DFT results

beta-ZnP2, silicon replacing phosphorus (Si_{P}), 4e site (0.08, 0.74, 0.89) by r2SCAN with HSE06 band edges → zero-phonon line (ZPL) for hole capture at q = -1 0.93 eV, relaxation energy for hole capture in charge state -1 0.13 eV, average vibrational quantum for hole capture by a center of charge -1 33 meV, PL band maximum ħω_max for radiative capture of a VBM hole in charge state -1 0.79 eV
SrCaGe [Pnma], electron transport by r2SCAN+SOC (remark: The undoped crystal's own electrons and holes change the coefficient by 10 μV/K or more up to 10¹⁸ per cm³ at 900 K, and the second set's often at heavier doping and lower temperature too. Those values hang on the gap, and on giving electrons and holes the same relaxation time. r2SCAN usually makes a gap too narrow) → maximum PF/τ at 300 K 7.1 ×10¹⁰ W/(m K² s), maximum PF/τ at 600 K 22 ×10¹⁰ W/(m K² s), maximum PF/τ at 900 K 36 ×10¹⁰ W/(m K² s)
SrMnN2 [P2_1/c] by DFT-r2SCAN → C46 -3.6 GPa
Ta2Pt3S8 [Pbam] by DFT-r2SCAN → EFG tensor eigenvalue Vzz for Ta -16.0 ×10²¹ V/m², ηQ(Ta) 0.71, magnitude of the Ta quadrupole coupling constant 1229 MHz, max. NQR freq. (Ta) 249 MHz
Nb3VNi2 [Fmm2] by r2SCAN, quasi-harmonic to first order → mean linear thermal expansion coefficient at 300 K from r2SCAN 7.8 ×10⁻⁶ K⁻¹, r2SCAN average linear TEC in the range 300–1000 K 8.2 ×10⁻⁶ K⁻¹, thermodynamic Gruneisen parameter γth at T = 300 K from the r2SCAN meta-GGA 1.60, (∂P/∂T)_V at 300 K (r2SCAN) 4.26 MPa/K
ScSnF7 [P2_1] by DFT-r2SCAN (remark: signs depend on the cell's orientation) → piezoelectric constant e14 -0.02 C/m2, piezoelectric constant e16 0.05 C/m2, piezoelectric constant e21 -0.35 C/m2, piezoelectric constant e22 -0.37 C/m2, piezoelectric constant e23 -0.24 C/m2, piezoelectric constant e25 -0.07 C/m2
La2Cu3AlGe4 [P-4m2] by DFT-r2SCAN → EFG tensor eigenvalue Vzz for La 5.28 ×10²¹ V/m², ηQ(La) 0.32, magnitude of the La quadrupole coupling constant 26.3 MHz, max. NQR freq. (La) 5.57 MHz, EFG tensor eigenvalue Vzz for Al -1.39 ×10²¹ V/m², ηQ(Al) 0.00
TlBrCl4 [C2/c] by r2SCAN+rVV10 → hole density-of-states effective mass 7.0 mₑ, 300 K effective density of valence-band states NV 4.6e+20 cm⁻³, VB1–VB2 splitting 0.00 eV
Rh2GaAl [Pmma] by DFT-r2SCAN → per-atom electron population of the occupied Rh(4d) states 8.5, barycentre of the filled part of the Rh 4d band referenced to the Fermi energy -3.50 eV, per-atom electron population of the occupied Ga(4s) states 1.0, barycentre of the filled part of the Ga 4s band referenced to the Fermi energy -8.50 eV, per-atom electron population of the occupied Ga(4p) states 2.1, barycentre of the filled part of the Ga 4p band referenced to the Fermi energy -5.02 eV
CuInS2(110) (I-42d)/Si3N4(10-10) (P6_3/m) interface by r2SCAN+rVV10 → separation work 1.24 J/m², shortest film–substrate distance 1.92 Å, potential step due to the interface dipole -0.00705 eV
Cu3VS4(100) (P-43m)/TiO2(112) (I4_1/amd) interface by r2SCAN+rVV10 → shortest film–substrate distance 1.87 Å
CeFeH5 [Immm] by DFT-r2SCAN → ΔEf -0.35 eV per atom
La3Pd4Zn2 [C2/m] by DFT-r2SCAN → resistivity–mean free path product along the worst axis 25.5 ×10⁻¹⁶ Ω m²
beta-UCdO4 by DFT-r2SCAN → lowest q = 0 optical phonon frequency ν_opt (minus sign if imaginary) 84.53 cm-1, mean high-frequency relative permittivity 4.862, static refractive index n(0) averaged over directions 2.205
MgRhCuSn [F-43m] by PET-OMat-S (machine-learned potential) → lowest q = 0 optical phonon frequency ν_opt (minus sign if imaginary) 95.48 cm-1
CaCu6Zn6 [Immm] by DFT-r2SCAN → EFG tensor eigenvalue Vzz for Ca 1.22 ×10²¹ V/m², ηQ(Ca) 0.05, magnitude of the Ca quadrupole coupling constant 1.20 MHz, max. NQR freq. (Ca) 0.258 MHz
YBiO4 [P2/c], Cr on Bi's site, in equilibrium with the phases into which the crystal would decompose by r2SCAN with HSE06 band edges (remark: further charges may be stable) → formation energy (charge +1, Fermi level at VBM) -0.58 eV, formation energy (charge 0, Fermi level at VBM) 1.52 eV
Ce2TaMoN6 [P21/c] by DFT-r2SCAN → absorptive part of the interband relative permittivity at 0.5 eV 21, absorptive part of the interband relative permittivity at 0.75 eV 14, absorptive part of the interband relative permittivity at 1 eV 11, absorptive part of the interband relative permittivity at 1.25 eV 9.3, absorptive part of the interband relative permittivity at 1.5 eV 12, absorptive part of the interband relative permittivity at 2 eV 16
Si2ON2 [Cmc2_1], antisite nitrogen on the oxygen sublattice (N_{O}), under the most favorable growth conditions for the defect by r2SCAN with HSE06 band edges → formation energy (charge 0, Fermi level at VBM) 2.44 eV, formation energy (charge -1, Fermi level at VBM) 4.66 eV
Rb4MgCdPb2 [C2/m], temp. 300 K by DFT-r2SCAN → median MFP of heat-carrying phonons 11 nm, median phonon group velocity (heat-carrying modes) 1.2 km s⁻¹, median τph (heat carriers) 8.0 ps
Ba2CdGe2O7 [P-421m] by DFT-r2SCAN → me* (DOS) 0.40 mₑ, 300 K effective density of conduction-band states NC 6.4e+18 cm⁻³, energy separation to the next conduction band 2.00 eV, hole effective mass 4.3 mₑ, hole density-of-states effective mass 3.9 mₑ, 300 K effective density of valence-band states NV 2e+20 cm⁻³
Li2SbTe [Amm2] by DFT-r2SCAN → cell volume per atom 24.9 A^3/atom
MgCdZnS3 [Imm2] by DFT-HSE06 → computed minimum vertical band gap 3.064 eV
Rh8Zn5B4 (150) [Cmmm] by DFT-r2SCAN → E_surf 1.83 J/m²
Zr3RuLiZn [I4/mmm] by PET-OMAD-S (machine-learned potential) → cell volume per atom 17.5 A^3/atom
Ag2InBS4 [I-4] by DFT-PBEsol (remark: doubtful) → mean high-frequency relative permittivity 8.212, κl,avg (300 K) 0.852 W m-1 K-1, in-plane (⊥ c) lattice thermal conductivity at 300 K 0.905 W m-1 K-1, lattice thermal conductivity in the c direction at 300 K 0.745 W m-1 K-1, κl,avg (300 K, no isotope scattering) 0.858 W m-1 K-1, static refractive index n(0) averaged over directions 2.866
Ca2WO5 [C2] by DFT-r2SCAN → energy above the hull (EAH) 71 meV/atom, cohesive energy of the solid 6.22 eV per atom, theoretical density 4.75 g cm⁻³, DFT+SOC formation energy -2.918 eV per atom
Mg2Si2AsP3 [C2], arsenic vacancy (V_{As}), under the most favorable growth conditions for the defect by r2SCAN with HSE06 band edges → formation energy (charge +3, Fermi level at VBM) 1.38 eV, formation energy (charge +2, Fermi level at VBM) 1.66 eV, formation energy (charge +1, Fermi level at VBM) 2.00 eV, formation energy (charge 0, Fermi level at VBM) 2.90 eV, formation energy (charge -1, Fermi level at VBM) 4.20 eV
monoclinic BiScO3, antisite bismuth on the scandium sublattice (Bi_{Sc}), Wyck. 4c, x/a = 0.25, y/b = 0.25, z/c = 0 by r2SCAN with HSE06 band edges (remark: further charges may be stable) → zero-phonon line (ZPL) for hole capture at q = +1 2.02 eV, relaxation energy for hole capture in charge state +1 1.13 eV, average vibrational quantum for hole capture by a center of charge +1 50 meV, luminescence band width at 300 K for capture of a hole by the defect with charge +1 0.65 eV
Ba3GaN3 [P63/m] by DFT-r2SCAN → computed Eg^dir 0.74 eV
Pt2Al3 [P-3m1], temp. 300 K by DFT-r2SCAN (remark: metallic, and in good metals electrons carry most of the heat; the lattice part leaves out scattering by electrons, so may be too high) → κe (Wiedemann–Franz, 300 K) 120 W m-1 K-1, lattice thermal conductivity κL 9.3 W m-1 K-1, κ_lat without phonon-isotope scattering 9.4 W m-1 K-1, lattice thermal conductivity at a grain size of 100 nm 5.0 W m-1 K-1, lattice thermal diffusivity αL 4.0 mm²/s, isochoric heat capacity per unit volume 2.35 MJ/(m³ K), heat-capacity-weighted anharmonic phonon linewidth as a percentage of frequency 1.3
AuSn(10-10) (P6_3/mmc)/NbAs(001) (I4_1md) interface by r2SCAN+rVV10 → shortest film–substrate distance 2.76 Å